First-principles data

| Compound | Symmetry | Theory | Remark | Result |
|---|---|---|---|---|
| lanthanum titanium oxide (LaTiO$_{3}$) | R-3c, no. 167 | r2SCAN+U | - | unit cell volume (hexagonal axes) 375.9 Å³; number of atoms in the cell 30; volume per atom 12.53 Å³ |
| Ag$_{5}$(HF$_{2}$)$_{2}$F$_{8}$ | C2/m, no. 12 | r²SCAN | - | unit cell volume (Z = 2) 488.7 Å³ |
| NaBi(BO$_{3}$)$_{2}$ | R-3c, no. 167 | r²SCAN | - | unit cell volume (hexagonal axes) 697.2 Å³; number of atoms in the cell 60 |
| ZrPdAg intermetallic | I4mm, no. 107 | r2SCAN+SOC | - | unit cell volume (6 atoms) 107.8 Å³ |
| lead bismuth oxide (PbBi$_{2}$O$_{6}$) | P-31m, no. 162 | r²SCAN | - | unit cell volume (Z = 1) 144.7 Å³; volume per atom 16.07 Å³ |
| lithium barium niobium oxide (LiBaNbO$_{4}$) | P6$_{3}$, no. 173 | GGA-PBE | - | unit cell volume (14 atoms) 248.4 Å³; volume per atom 17.74 Å³ |
| Ni$_{8}$OSe$_{15}$ | Cm, no. 8 | r²SCAN | - | unit cell volume (48 atoms) 874.1 Å³; volume per atom 18.21 Å³ |
| B$_{5}$NAs$_{4}$ | R3m, no. 160 | GGA-PBEsol | - | unit cell volume (hexagonal axes) 365.0 Å³; number of formula units Z 3 |
| Ag$_{4}$Al intermetallic | I4/m, no. 87 | PET-OMAD-S (machine-learned potential) | - | unit cell volume (Z = 2) 162.4 Å³; volume per atom 16.24 Å³ |
| copper tin oxide (CuSnO$_{2}$) | P4mm, no. 99 | rVV10 | - | unit cell volume 64.59 Å³; number of formula units Z 1; volume per atom 16.15 Å³ |
| thulium silver hafnium sulfide (TmAgHfS$_{4}$) | Imma, no. 74 | r²SCAN | - | unit cell volume 644.0 Å³; number of formula units Z 4; volume per atom 23.00 Å³ |
| Ba$_{3}$Pt$_{3}$Zn$_{8}$ intermetallic | Immm, no. 71 | r²SCAN | - | unit cell volume 634.2 Å³; number of atoms in the cell 28 |
| β-Sn | - | GGA-PBE | - | unit cell volume 113.2 Å³; number of atoms in the cell 4 |
| Ca3NbVO8 | Cm | HSE06 | - | unit cell volume (26 atoms) 364.4 Å³; volume per atom 14.02 Å³ |
| Rb3LiPu2O6 | C2/m | r2SCAN+U | - | unit cell volume 836.6 Å³; number of formula units Z 4 |
| Mg(OH)$_{2}$·H$_{2}$O | Cm, no. 8 | vdW-DF-cx | - | unit cell volume 127.4 Å³; number of atoms in the cell 16 |
| magnesium cobalt oxide (MgCoO$_{2}$) | P3m1, no. 156 | GGA-PBE | not the ground state | unit cell volume (4 atoms) 48.14 Å³ |
| Cu3MoO5(SO4) | Pnma | r²SCAN | - | unit cell volume 679.8 Å³; number of formula units Z 4; volume per atom 12.14 Å³ |
| barium niobium nitride (Ba$_{2}$NbN$_{3}$) | Cmc2$_{1}$, no. 36 | r2SCAN+rVV10 | - | unit cell volume 427.2 Å³; number of formula units Z 4; volume per atom 17.80 Å³ |
| CdGeN$_{2}$ | I-42d, no. 122 | HSEsol | - | unit cell volume (Z = 4) 203.0 Å³; volume per atom 12.69 Å³ |
| MgPo(BO$_{3}$)$_{2}$ | R-3, no. 148 | r²SCAN | - | unit cell volume (hexagonal axes) 317.7 Å³; number of formula units Z 3 |
| Hf2ZrGeO8 | Pmm2 | PET-OMat-S (machine-learned potential) | - | unit cell volume (Z = 1) 134.5 Å³ |
| CsLiMoSe4 | F-43m | LDA+U | - | unit cell volume 1212 Å³; number of atoms in the cell 28; volume per atom 43.30 Å³ |
| lanthanum yttrium gallium oxide (LaYGa$_{2}$O$_{6}$) | C2, no. 5 | r²SCAN | - | unit cell volume (160 atoms) 2083 Å³; volume per atom 13.02 Å³ |